compound, symmetry, theory, convex hull distance ΔE_hull [meV per atom], cohesive energy of the solid [eV per atom], DOS at E_F [per eV per atom], unenhanced Sommerfeld coefficient γ [mJ/(mol K²)], calculated density [g cm⁻³], E_form (SOC) [eV per atom]
NbTe4V, #10, r2SCAN+rVV10, 62, 4.11, 0.29, 4.14, 6.62, -0.482
Au2PtSn4, #12, r²SCAN, 7, 3.91, 0.33, 5.53, 10.92, -0.259